Simulation summary

| Crystal | Space group | Functional | Result |
|---|---|---|---|
| triclinic C₁₃H₁₃BrO₄S | #2 | r²SCAN+rVV10 shifted to the HSE06 gap | zero-frequency electronic refractive index 1.75; high-frequency dielectric constant 3.06; index of refraction at 589 nm 1.79; optical birefringence (λ → ∞) 0.291; Δn(589 nm) 0.332; constringence 25 |
| orthorhombic BaTi₂F₁₁ | #46 | r²SCAN shifted to the HSE06 gap | zero-frequency electronic refractive index 1.52; high-frequency dielectric constant 2.30; index of refraction at 589 nm 1.54; optical birefringence (λ → ∞) 0.100; Δn(589 nm) 0.114; constringence 24 |
| Rb2PtH6 | Fm-3m | r²SCAN shifted to the HSE06 gap | zero-frequency electronic refractive index 1.71; high-frequency dielectric constant 2.92; index of refraction at 589 nm 1.75; constringence 27; direct-transition absorption onset at α = 1 × 10⁴ cm⁻¹ 5.09 eV; calculated energy difference ΔE (absorption onset minus band gap) 0.01 eV |
| trigonal KAgTeBr₆ | #149 | r²SCAN shifted to the HSE06 gap+SOC | zero-frequency electronic refractive index 2.15; high-frequency dielectric constant 4.63; index of refraction at 589 nm 2.34; optical birefringence (λ → ∞) 0.064; Δn(589 nm) 0.116; direct-transition absorption onset at α = 1 × 10⁴ cm⁻¹ 2.65 eV |
| monoclinic CuScSnS₃ | #11 | r²SCAN shifted to the HSE06 gap | zero-frequency electronic refractive index 3.01; high-frequency dielectric constant 9.05; index of refraction at 589 nm 3.44; optical birefringence (λ → ∞) 0.090; Δn(589 nm) 0.135; direct-transition absorption onset at α = 1 × 10⁴ cm⁻¹ 2.29 eV |
| orthorhombic CeSi₃N₅ | #19 | r²SCAN shifted to the HSE06 gap | zero-frequency electronic refractive index 2.00; high-frequency dielectric constant 3.98; index of refraction at 589 nm 2.02; optical birefringence (λ → ∞) 0.008; Δn(589 nm) 0.008; constringence 56 |
| Na2Cr2AsS6 | C2/m | r²SCAN shifted to the HSE06 gap | zero-frequency electronic refractive index 2.81; high-frequency dielectric constant 7.90; index of refraction at 589 nm 3.30; optical birefringence (λ → ∞) 0.504; Δn(589 nm) 0.801; direct-transition absorption onset at α = 1 × 10⁴ cm⁻¹ 1.88 eV |
| tetragonal CsOsO₄ | #88 | r²SCAN shifted to the HSE06 gap | zero-frequency electronic refractive index 1.83; high-frequency dielectric constant 3.36; index of refraction at 589 nm 1.76; optical birefringence (λ → ∞) 0.081; Δn(589 nm) 0.082; direct-transition absorption onset at α = 1 × 10⁴ cm⁻¹ 1.97 eV |